{"compound": "3R-WS2", "method": "rev-vdW-DF2", "cell volume (hexagonal axes) [Å³]": 161.6, "number of formula units Z": 3}
{"compound": "TlAlPo2", "space_group": "I4/mcm", "method": "HSE06", "volume of the conventional unit cell (16 atoms) [Å³]": 539.4}
{"compound": "ScIrGe (scandium iridium germanide)", "space_group": "#62", "method": "r2SCAN", "conventional cell volume (12 atoms) [Å³]": 199.9}
{"compound": "PbSrK2Ge2O7", "space_group": "#143", "method": "r2SCAN", "cell volume [Å³]": 234.7, "number of atoms in the cell": 13, "volume per atom [Å³]": 18.06}
{"compound": "ordered W0.5Mo0.5Al5", "space_group": "#149", "method": "PET-OMat-S (machine-learned potential)", "unit cell volume (12 atoms) [Å³]": 184.6}
{"compound": "HfMoS4 (hafnium molybdenum sulfide)", "space_group": "#187", "method": "PBE+D3(BJ)", "conventional cell volume [Å³]": 115.5, "number of atoms in the cell": 6, "volume per atom [Å³]": 19.25}
{"compound": "Sc2In2S (scandium indium sulfide)", "space_group": "#166", "method": "PET-MAD-S 1.6 (machine-learned potential)", "unit cell volume (hexagonal axes) [Å³]": 334.9, "number of formula units Z": 3}
{"compound": "intermetallic Mn3Pt", "space_group": "#221", "method": "PBEsol", "remark": "not the ground state", "cell volume [Å³]": 46.65, "number of atoms in the cell": 4}
{"compound": "ilmenite-type ZnGeO3", "space_group": "R-3", "method": "rigid-ion Morse (force field)", "unit cell volume (hexagonal axes, Z = 6) [Å³]": 291.8}
{"compound": "β-Pb3P2O8", "space_group": "#166", "method": "r2SCAN+rVV10", "cell volume V (hexagonal axes) [Å³]": 519.5, "number of atoms in the cell": 39}
{"compound": "PtS (platinum sulfide)", "space_group": "#225", "method": "SevenNet-l3i5 (machine-learned potential)", "unit-cell volume (8 atoms) [Å³]": 132.6}
{"compound": "sulvanite Cu3VS4", "space_group": "P-43m", "method": "r2SCAN", "cell volume V (8 atoms) [Å³]": 155.3}
{"compound": "Hf2Co3Si (hafnium cobalt silicide)", "space_group": "#194", "method": "r2SCAN", "unit cell volume [Å³]": 159.5, "number of atoms in the cell": 12, "volume per atom [Å³]": 13.29}
{"compound": "MgGeAs2", "space_group": "#122", "method": "LAK", "cell volume [Å³]": 409.2, "number of formula units Z": 4}
{"compound": "BaB2HfO6", "space_group": "#148", "method": "HSE06", "unit-cell volume (hexagonal axes) [Å³]": 390.3, "number of atoms in the cell": 30}
{"compound": "intermetallic TiNbAl2", "space_group": "#47", "method": "MACE-MPA-0 (machine-learned potential)", "unit cell volume [Å³]": 65.76, "number of formula units Z": 1}